DFT results

## Sn4Ga3In8 [P-4m2]
r2SCAN results
volumetric mass density: 6.95 g/cm³

## Ti3MgO4 [P-1]
r2SCAN+U results
volumetric mass density: 4.49 g/cm³
energy above the convex hull of competing phases: 44 meV atom⁻¹

## amorphous Sn72Si19In9 oxide
r2SCAN+rVV10 results
remark: a learned potential made the glass
gravimetric density: 5.843 g/cm³
tensile modulus: 106.741 GPa
average cation coordination number: 5.456
average bond length d_avg: 2.013 Å
energy of formation from the elements: -1.940 eV atom⁻¹

## RuInMg2O6 [R3]
r2SCAN results
volumetric mass density: 5.47 g/cm³
energy above the convex hull of competing phases: 21 meV atom⁻¹
energy of cohesion: 4.94 eV atom⁻¹

## Ga2La5Sb [I4/mcm]
r2SCAN results
volumetric mass density: 6.41 g/cm³

## SnInAuAg3 [P3m1]
r2SCAN results
volumetric mass density: 10.66 g/cm³
mean nearest-neighbour distance: 2.883 Å
a: 4.790 Å
c-axis length: 5.908 Å
mean distance between the Ag site and its first-shell neighbors: 3.084 Å

## IrTa [Pmma]
r2SCAN results
volumetric mass density: 19.55 g/cm³
energy above the convex hull of competing phases: 10 meV atom⁻¹
energy of cohesion: 8.18 eV atom⁻¹
N(E_F): 0.71 per eV per atom

## GaZnY2GeAsO2 [R3m]
r2SCAN+rVV10 results
volumetric mass density: 5.85 g/cm³
energy above the convex hull of competing phases: 65 meV atom⁻¹
energy of cohesion: 5.19 eV atom⁻¹